Computed values

formula & symmetry & system & method & remark & result \\
\hline
rocksalt magnesium oxide & - & substitutional Ga on the Mg site paired with an interstitial H atom & hybrid DFT (HSE06) & shallow levels aren't counted & most positive stable charge state 2 e; minimum stable charge -2 e \\
m-hafnium oxide & - & substitutional Ba on the Hf site paired with substitutional Nb on the Hf site & hybrid DFT (HSE06) & the host may rearrange around Ba_Hf–Nb_Hf(+2); a lower state of Ba_Hf–Nb_Hf(+2) may be missing; shallow levels aren't counted & most positive stable charge state 2 e \\
cubic gallium phosphide & - & substitutional Te on the P site paired with an interstitial H atom & hybrid DFT (HSE06) & Te_P–H_i(+2) is lower with its parts further apart; shallow levels aren't counted & most positive stable charge state 2 e \\
4H-silicon carbide & - & substitutional O on the C site paired with substitutional Ti on the Si site & hybrid DFT (HSE06) & shallow levels aren't counted & most positive stable charge state 2 e; minimum stable charge -1 e \\
ordered Hf$_{0.5}$Zr$_{0.5}$O$_2$ & Pc & substitutional Sr on the Hf site paired with substitutional Y on the Hf site, chemically ordered alloy & hybrid DFT (HSE06) & the host may rearrange around Sr_Hf–Y_Hf(+2); shallow levels aren't counted & most positive stable charge state 2 e \\
monoclinic gallium oxide & - & substitutional Hf on the Ga site paired with substitutional Mg on the Ga site & hybrid DFT (HSE06) & shallow levels aren't counted & most positive stable charge state 1 e; minimum stable charge 0 e \\
beta-silicon nitride & P6$_3$/m & Si monovacancy & hybrid DFT (HSE06) & v_Si can rearrange into a lower defect; shallow levels aren't counted & most positive stable charge state 0 e \\
θ-alumina & C2/m & substitutional F on the O site paired with an interstitial H atom & hybrid DFT (HSE06) & shallow levels aren't counted & most positive stable charge state 2 e; minimum stable charge -2 e \\
zircon-type ZrSiO$_4$ & - & interstitial H atom & hybrid DFT (HSE06) & shallow levels aren't counted & most positive stable charge state 1 e; minimum stable charge -1 e \\
hexagonal La2O3 & P-3m1 & Si on La's site next to a vacancy of La & hybrid DFT (HSE06) & the host may rearrange around Si_La–v_La(+1); Si_La–v_La can rearrange into a lower defect; shallow levels aren't counted & most positive stable charge state 1 e \\
IGZO & P2/m & substitutional Si on the Ga site paired with a Zn monovacancy, chemically ordered alloy & hybrid DFT (HSE06) & the host may rearrange around Si_Ga–v_Zn(+2); a lower state of Si_Ga–v_Zn(+2) may be missing; shallow levels aren't counted & most positive stable charge state 2 e \\
zincblende aluminum arsenide & - & Al monovacancy & hybrid DFT (HSE06) & v_Al(+1) can rearrange into a lower defect; v_Al can rearrange into a lower defect; shallow levels aren't counted & most positive stable charge state 1 e \\
2H-aluminum nitride & - & substitutional Ge on the Al site paired with the N self-interstitial & hybrid DFT (HSE06) & shallow levels aren't counted & most positive stable charge state 2 e \\